Computed values

| formula | symmetry | system | method | remark | result |
|---|---|---|---|---|---|
| xenon (Xe) | P6₃/mmc | - | DFT (LDA) | without LO-TO splitting | top optical phonon 52 cm⁻¹ |
| Co₂IrAl₄ | R3̄m | on the lattice of Co2NiAl4 | DFT (r2SCAN) | - | elastic constant C33 354.9 GPa; elastic constant C44 96.84 GPa; Poisson's ratio (Hill average) 0.272; longitudinal speed of sound in a polycrystal 6.781 km/s; transverse speed of sound in a polycrystal 3.795 km/s; elastic Debye temperature 538.9 K |
| thallium(I) trithiocarbonate (Tl₂CS₃) | C2/c | (100) face | r²SCAN+rVV10 | - | surface ionization energy 5.07 eV |
| SnMoO₄ | Cmmm | - | DFT (r2SCAN) | - | magnetisation 0.33 T; spin polarisation at Fermi level 100 % |
| glassy La–O–B–Si–Mg (8.1 at.% La, 57.3 at.% O, 15 at.% B, 3.1 at.% Si and 16.5 at.% Mg) | - | - | r²SCAN+rVV10 | a learned potential made the glass; this method failed its lab check; its conductivities tend to be low | Allen-Feldman thermal conductivity at 300 K 0.744 W/(m K); thermal diffusivity at 300 K 0.331 mm²/s |
| beta-magnesium pyrovanadate | - | Mg on the vanadium site (Mg_V), site 2i at 0.36 0.29 0.86 | r²SCAN with HSE06 band edges | - | zero phonon line (hole capture at charge -1) 2.22 eV |
| SrCu₄Ag | Cmmm | - | DFT (r2SCAN) | - | nearest neighbours (Cu–Cu) 2.48 Å; nearest neighbours (Cu–Ag) 2.74 Å; nearest neighbours (Sr–Cu) 3.00 Å |
| YMg₈Ag₄ | I4/mmm | - | DFT (r2SCAN) | - | nearest neighbours (Ag–Ag) 2.81 Å; nearest neighbours (Mg–Ag) 2.84 Å; nearest neighbours (Y–Mg) 3.35 Å |